First-principles data

We ran hybrid DFT (HSE06) on Sc3Na2Cl8 (Cm) and found that its magnitude of the largest Sc magnetic moment within atomic spheres is 0.59 Bohr magnetons.
We ran hybrid DFT (HSE06) on IrBa6Se2I3 (C2/m) and found that its magnitude of the largest Ir magnetic moment within atomic spheres is 0.15 Bohr magnetons.
We ran hybrid DFT (HSE06) on WNiCaSrO6 (Pc) and found that its magnitude of the largest Ni magnetic moment within atomic spheres is 1.72 Bohr magnetons.
When CoMgO3 (Pnma) is calculated with hybrid DFT (HSE06), the magnitude of the largest Co magnetic moment within atomic spheres is 0.97 Bohr magnetons.
When CoAlF5 (C2/m) is calculated with hybrid DFT (HSE06), the magnitude of the largest Co magnetic moment within atomic spheres is 2.62 Bohr magnetons.
We ran hybrid DFT (HSE06) on SrCaMnTiO6 (P4mm) and found that its magnitude of the largest Mn magnetic moment within atomic spheres is 2.53 Bohr magnetons.
When Zr2PaBa3O9 (P-3m1) is calculated with hybrid DFT (HSE06), the magnitude of the largest Pa magnetic moment within atomic spheres is 0.74 Bohr magnetons.
We ran hybrid DFT (HSE06) on Cu2K2Br5 (Ima2) and found that its magnitude of the largest Cu magnetic moment within atomic spheres is 0.39 Bohr magnetons.